RbCuMnS$_{3}$ (rubidium copper manganese sulfide) [P2$_{1}$/m]
functional: r²SCAN
states at the Fermi level: 0.31 per eV per atom

Ba2Au2Sn3 [Cmcm]
functional: r²SCAN
states at the Fermi level: 0.36 per eV per atom

Bi3Te2Se2 [C2/m]
functional: r2SCAN+rVV10
states at the Fermi level: 0.36 per eV per atom

Cu$_{14}$AuGe (copper gold germanide) [Amm2]
functional: r²SCAN
states at the Fermi level: 0.33 per eV per atom

CoPdPt$_{3}$ intermetallic [C2/m]
functional: r²SCAN
states at the Fermi level: 0.98 per eV per atom

ScZr$_{2}$Ga$_{9}$ intermetallic [P4/mmm]
functional: r²SCAN
states at the Fermi level: 0.29 per eV per atom

ZrAl$_{4}$C$_{4}$ (zirconium aluminum carbide) [P$\bar{3}$m1]
functional: r²SCAN
states at the Fermi level: 0.14 per eV per atom

Pt$_{14}$AgSb (platinum silver antimonide) [Cmmm]
functional: r²SCAN
states at the Fermi level: 0.91 per eV per atom

Ta$_{6}$WRh intermetallic [I4/mmm]
functional: r²SCAN
states at the Fermi level: 0.58 per eV per atom

CrMnP (chromium manganese phosphide) [P$\bar{6}$2m]
functional: r²SCAN
states at the Fermi level: 0.35 per eV per atom

ScAu$_{4}$ intermetallic [I4/m]
functional: r²SCAN
states at the Fermi level: 0.29 per eV per atom

MnCo$_{2}$Ru intermetallic [P4/mmm]
functional: r²SCAN
states at the Fermi level: 0.63 per eV per atom

AuZn5 [Cm]
functional: r²SCAN
states at the Fermi level: 0.18 per eV per atom

Ca$_{3}$NiCu$_{3}$ intermetallic [C2/m]
functional: r²SCAN
states at the Fermi level: 0.44 per eV per atom

AgSrTe$_{2}$S$_{4}$ [I$\bar{4}$2m]
functional: r²SCAN
states at the Fermi level: 0.23 per eV per atom

Y$_{2}$ScIn$_{2}$ intermetallic [Immm]
functional: r²SCAN
states at the Fermi level: 0.55 per eV per atom

Sr$_{2}$NiGa intermetallic [R3m]
functional: r2SCAN+rVV10
states at the Fermi level: 0.88 per eV per atom

NiAg$_{2}$Zn$_{5}$ intermetallic [I4/mmm]
functional: r²SCAN
states at the Fermi level: 0.29 per eV per atom

Ag7Al3 [Pm]
functional: r²SCAN
states at the Fermi level: 0.25 per eV per atom

Ag$_{3}$CrTi$_{3}$S$_{8}$ (silver chromium titanium sulfide) [R$\bar{3}$m]
functional: r²SCAN
states at the Fermi level: 0.21 per eV per atom

Nb$_{14}$RhSn intermetallic [Cmmm]
functional: r²SCAN
states at the Fermi level: 0.92 per eV per atom

Hf2Ni9Ga [P4/mmm]
functional: r²SCAN
states at the Fermi level: 0.39 per eV per atom

Tl$_{2}$U$_{2}$HfTe$_{6}$ (thallium uranium hafnium telluride) [C2/m]
functional: r2SCAN+rVV10
states at the Fermi level: 0.045 per eV per atom

Zr$_{6}$VIr$_{5}$ intermetallic [Cmmm]
functional: r²SCAN
states at the Fermi level: 0.60 per eV per atom

RbK3Pt2As2 [Pm]
functional: r2SCAN+rVV10
states at the Fermi level: 0.28 per eV per atom

Sc$_{3}$NbPd$_{12}$ intermetallic [P4/mmm]
functional: r²SCAN
states at the Fermi level: 0.26 per eV per atom

Ca3Zn2In3 [Cmcm]
functional: r²SCAN
states at the Fermi level: 0.54 per eV per atom

YZrRh [Pmmn]
functional: r²SCAN
states at the Fermi level: 0.74 per eV per atom

Y$_{2}$PdZn intermetallic [P4/mmm]
functional: r²SCAN
states at the Fermi level: 0.61 per eV per atom

Fe3GaAl [R-3m]
functional: r²SCAN
states at the Fermi level: 0.47 per eV per atom

BaIn$_{6}$Sn intermetallic [P4/mmm]
functional: r²SCAN
states at the Fermi level: 0.39 per eV per atom

Ag$_{5}$Bi intermetallic [Cmmm]
functional: r²SCAN
states at the Fermi level: 0.26 per eV per atom